DFT results

| Formula | Symmetry | Theory | Remark | Result |
|---|---|---|---|---|
| defect chalcopyrite CdGa2Te4 | I-4, tetragonal | r²SCAN with spin–orbit coupling | - | undoped conductivity over relaxation time (a, 900 K) 0.0015 ×10¹⁸ per Ω m s; undoped conductivity over relaxation time (c, 900 K) 0.0014 ×10¹⁸ per Ω m s |
| ZrSiSe | P4/nmm, tetragonal | HSE06 with spin–orbit coupling | - | undoped conductivity over relaxation time (300 K) 70 ×10¹⁸ per Ω m s; undoped conductivity over relaxation time (600 K) 99 ×10¹⁸ per Ω m s; undoped conductivity over relaxation time (900 K) 130 ×10¹⁸ per Ω m s |
| Ba2YAg5S6 | C2/m, monoclinic | r²SCAN with spin–orbit coupling | - | undoped conductivity over relaxation time (900 K) 0.00022 ×10¹⁸ per Ω m s |
| Zn3Sb2 | C2/m, monoclinic | r²SCAN with spin–orbit coupling | The undoped crystal's own electrons and holes change the coefficient by 10 μV/K or more up to 10²⁰ per cm³ at 300 K, up to 10²⁰ at 600 K and up to 10²⁰ at 900 K, and the second set's often at heavier doping and lower temperature too. Those values, of which some even have their sign reversed, hang on the overlap, and on giving electrons and holes the same relaxation time. r2SCAN can close a real gap. HSE06 gives these bands no gap | undoped conductivity over relaxation time (best conducting, 300 K) 15 ×10¹⁸ per Ω m s; undoped conductivity over relaxation time (best conducting, 600 K) 20 ×10¹⁸ per Ω m s; undoped conductivity over relaxation time (best conducting, 900 K) 24 ×10¹⁸ per Ω m s; undoped conductivity over relaxation time (second, 300 K) 9.7 ×10¹⁸ per Ω m s; undoped conductivity over relaxation time (second, 600 K) 12 ×10¹⁸ per Ω m s; undoped conductivity over relaxation time (second, 900 K) 15 ×10¹⁸ per Ω m s |
| SrAg2SiSe4 | I222 | HSE06 with spin–orbit coupling | - | undoped conductivity over relaxation time (600 K) 0.00019 ×10¹⁸ per Ω m s; undoped conductivity over relaxation time (900 K) 0.0079 ×10¹⁸ per Ω m s |
| Bi2Te3 | C2/m | r²SCAN with spin–orbit coupling | The undoped crystal's own electrons and holes change the coefficient by 10 μV/K or more up to 10¹⁹ per cm³ at 300 K, up to 10²⁰ at 600 K and up to 10²⁰ at 900 K, and the second set's often at heavier doping and lower temperature too. Those values, of which some even have their sign reversed, hang on the gap, and on giving electrons and holes the same relaxation time. r2SCAN usually makes a gap too narrow. HSE06 gives these bands a gap of 0.13 eV | undoped conductivity over relaxation time (third, 300 K) 0.55 ×10¹⁸ per Ω m s; undoped conductivity over relaxation time (third, 600 K) 2.5 ×10¹⁸ per Ω m s; undoped conductivity over relaxation time (third, 900 K) 5.2 ×10¹⁸ per Ω m s |
| CuAu-ordered CuAlSe2 | - | r²SCAN with spin–orbit coupling | - | undoped conductivity over relaxation time (a, 900 K) 0.00055 ×10¹⁸ per Ω m s; undoped conductivity over relaxation time (c, 900 K) 0.00029 ×10¹⁸ per Ω m s |
| Ba3MgGe2 | Ibam, orthorhombic | HSE06 with spin–orbit coupling | - | undoped conductivity over relaxation time (a, 300 K) 0.00026 ×10¹⁸ per Ω m s; undoped conductivity over relaxation time (a, 600 K) 0.080 ×10¹⁸ per Ω m s; undoped conductivity over relaxation time (a, 900 K) 0.66 ×10¹⁸ per Ω m s; undoped conductivity over relaxation time (b, 300 K) 7.1e-05 ×10¹⁸ per Ω m s; undoped conductivity over relaxation time (b, 600 K) 0.024 ×10¹⁸ per Ω m s; undoped conductivity over relaxation time (b, 900 K) 0.23 ×10¹⁸ per Ω m s |